Simulation summary

At the r²SCAN+U+rVV10 level, AuCuRbCl6 [P1, triclinic] shows a mean Bader basin volume V_Bader of Rb of 28.6 Å3, a mean Bader basin volume V_Bader of Cu of 13.8 Å3, a mean Bader basin volume V_Bader of Au of 20.7 Å3 and a mean Bader basin volume V_Bader of Cl of 29.9 Å3.